Simulation summary

At the DFT-r2SCAN level, MnFe$_{2}$Ga$_{3}$ intermetallic in Cmmm shows an average net Bader charge per Mn atom of 0.36 e, an average net Bader charge per Fe atom of 0.08 e and an average net Bader charge per Ga atom of -0.17 e. At the DFT-r2SCAN level, CaY$_{2}$Al$_{6}$ intermetallic in P6/mmm shows an average net Bader charge per Ca atom of 1.26 e, an average net Bader charge per Y atom of 1.44 e and an average net Bader charge per Al atom of -0.69 e. At the r2SCAN+U level, K2NiF4-type Sr$_{2}$CrO$_{4}$ shows an average net Bader charge per Sr atom of 1.59 e, an average net Bader charge per Cr atom of 2.06 e and an average net Bader charge per O atom of -1.31 e. According to DFT-r2SCAN, B2 YbZn in Pm$\bar{3}$m has an average net Bader charge per Yb atom of 1.19 e and an average net Bader charge per Zn atom of -1.19 e. According to DFT-r2SCAN, Pd4GaSi in Pnma has an average net Bader charge per Pd atom of -0.37 e, an average net Bader charge per Ga atom of 0.59 e and an average net Bader charge per Si atom of 0.87 e. According to DFT-r2SCAN, Ca$_{3}$PtCu intermetallic in Pmmn has an average net Bader charge per Ca atom of 1.27 e, an average net Bader charge per Pt atom of -2.34 e and an average net Bader charge per Cu atom of -1.48 e. At the r2SCAN+rVV10 level, ordered Ba$_{0.75}$Sr$_{0.25}$Po in Cmmm shows an average net Bader charge per Ba atom of 1.37 e, an average net Bader charge per Sr atom of 1.48 e and an average net Bader charge per Po atom of -1.40 e. According to r2SCAN+rVV10, Tl$_{2}$Pu$_{2}$TeSe$_{6}$ in C2/m has an average net Bader charge per Tl atom of 0.57 e, an average net Bader charge per Pu atom of 1.72 e, an average net Bader charge per Te atom of 0.94 e and an average net Bader charge per Se atom of -0.92 e.